DFT results

Calculations on spinel nickel germanate with r2SCAN+U+rVV10 yield a shear modulus of 92 GPa and a Young's modulus of elasticity of 240 GPa.

Calculations on C8H9NO3 in P-1, triclinic with r2SCAN+rVV10 yield a shear modulus of 7.2 GPa, a Young's modulus of elasticity of 18.6 GPa, a Poisson's ratio σ of 0.30, a ρ_calc of 1.55 g/cm3, a bulk modulus B of 13.7 GPa and an A^U of 7.0.

With r2SCAN, we obtain for Pd2In2Al in P-3m1, trigonal a shear modulus of 51.1 GPa, a Young's modulus of elasticity of 134 GPa, a Poisson's ratio σ of 0.31, a ρ_calc of 8.46 g/cm3, a bulk modulus B of 117 GPa and an A^U of 0.28.

Calculations on Mn5(AsO4)3Cl in P63/m with r2SCAN+U yield a shear modulus of 38 GPa and a Young's modulus of elasticity of 102 GPa.

Calculations on Ga2Si2O7 in P21/c, monoclinic with r2SCAN yield a shear modulus of 71.1 GPa, a Young's modulus of elasticity of 181 GPa, a Poisson's ratio σ of 0.27, a ρ_calc of 4.24 g/cm3, a bulk modulus B of 121 GPa and an A^U of 0.38.

With r2SCAN+U, we obtain for strontium molybdate in P21/c, monoclinic a shear modulus of 24 GPa and a Young's modulus of elasticity of 63 GPa. Experiment gives SrMoO4 (I41/a) a shear modulus of 33.4 GPa (Hill average from single-crystal elastic constants, ultrasonic pulse) and a Young's modulus of 87 GPa.

Calculations on MgNiGa2 in Cmcm, orthorhombic with r2SCAN yield a shear modulus of 44.2 GPa, a Young's modulus of elasticity of 115 GPa, a Poisson's ratio σ of 0.30, a ρ_calc of 6.06 g/cm3, a bulk modulus B of 94.8 GPa and an A^U of 0.50.

Calculations on Fe2AlSi in P4/mmm with r2SCAN yield a shear modulus of 140 GPa, a Young's modulus of elasticity of 349 GPa, a Poisson's ratio σ of 0.25, a ρ_calc of 6.43 g/cm3, a bulk modulus B of 233 GPa and an A^U of 0.16.